Simulation summary

Crystal	Space group	Theory	Result
Ca3Sn2O7	Cmmm	MACE-MPA-0 (machine-learned potential)	lowest Γ-point phonon frequency excluding acoustic modes (imaginary reported as negative) -155.2 1/cm
Li3CaMnN3	R-3	r2SCAN	volumetric mass density 3.04 g/cm³; ΔE vs. competing phases -25 meV/atom; cohesive energy 3.86 eV atom⁻¹
TiW2RuN2	Imm2	r2SCAN	intrinsic resistivity at 300 K 66.4 μΩ·cm
C8H6BrN3O2	P-1	r²SCAN+rVV10	mean Bader charge on carbon atoms 0.67 e; mean Bader charge on hydrogen atoms 0.17 e; mean Bader charge on oxygen atoms -1.22 e; mean Bader charge on nitrogen atoms -1.32 e; mean Bader charge on bromine atoms -0.03 e